According to BLYP, α-samarium in R-3m has a unit cell volume (hexagonal axes) of 318.4 Å³, a number of atoms in the cell of 9 and a volume per atom of 35.38 Å³. According to DFT-r2SCAN, Mg4InSn4 in I4/m has a unit cell volume of 435.2 Å³, a number of formula units Z of 2 and a volume per atom of 24.18 Å³. At the vdW-DF3-opt2 level, niobium dioxide (NbO2) in C2/m shows a unit cell volume of 325.1 Å³, a number of formula units Z of 8 and a volume per atom of 13.55 Å³. According to HISS, Sn4Cr in Im-3m has a cell volume (10 atoms) of 259.5 Å³ and a volume per atom of 25.95 Å³. According to DFT-PBEsol, Fe3Ba2O5 in Cmmm has a cell volume V (Z = 2) of 289.9 Å³. According to DFT-PBE, AlLa3C in Pm-3m has a cell volume (5 atoms) of 140.8 Å³ and a volume per atom of 28.16 Å³. At the DFT-r2SCAN level, Tl2PuF6 in P42/mnm shows a conventional cell volume of 409.0 Å³ and a number of atoms in the cell of 18. According to SevenNet-0 (machine-learned potential), Co3CuAg4 in P4/mmm has a conventional cell volume (8 atoms) of 117.2 Å³. According to rev-vdW-DF2, HfTiNb2Si4 in Pmmm has a volume of the unit cell of 128.6 Å³ and a number of formula units Z of 1. At the HSE06+D3 level, VOCl in Pmmn shows a unit cell volume (Z = 2) of 95.28 Å³ and a volume per atom of 15.88 Å³. According to MACE-MPA-0 (machine-learned potential), Bi2LiKO6 in R32 has a volume of the unit cell (hexagonal axes, 30 atoms) of 426.0 Å³. According to r2SCAN+rVV10, Sc2GeF8 in Cmm2 has a volume of the unit cell (Z = 4) of 702.7 Å³. At the DFT-PBEsol level, Zn2BaPAs in P4mm shows a unit cell volume of 126.0 Å³ and a number of atoms in the cell of 5. At the vdW-DF-C09 level, InPd7 in Fm-3m shows a conventional cell volume of 485.0 Å³ and a number of atoms in the cell of 32. According to rVV10, VW3Se4Te4 in P3m1 has a conventional cell volume of 286.3 Å³ and a number of formula units Z of 1. At the DFT-HSE06 level, Sn2NiBa in Cmcm shows a unit cell volume (16 atoms) of 416.0 Å³.